DFT results

Formula  Symmetry  Method  Result
La6InSn2  P-62m, No. 189  r²SCAN  unit cell volume (9 atoms) 305.6 Å³
NaAl2Br8  C2/m  r²SCAN+rVV10  unit cell volume 698.1 Å³; number of formula units Z 2; volume per atom 31.73 Å³
LiFeRh2  Fm-3m  r²SCAN  unit cell volume 201.8 Å³; number of formula units Z 4
Nb3Hg2  I4/mmm  r²SCAN  volume of the conventional unit cell 192.0 Å³; number of formula units Z 2
SrMg9Zn3  C2/m  r²SCAN  volume of the unit cell 565.2 Å³; number of atoms in the cell 26; volume per atom 21.74 Å³
BiAlF6  R-3, No. 148  SevenNet-0 (machine-learned potential)  unit-cell volume (hexagonal axes, Z = 3) 378.2 Å³
SrSn2S3  P-3m1, No. 164  r²SCAN  unit cell volume 155.5 Å³; number of formula units Z 1
Ba5Au2O8  I4/mmm, No. 139  r²SCAN+rVV10  volume of the unit cell 517.5 Å³; number of atoms in the cell 30; volume per atom 17.25 Å³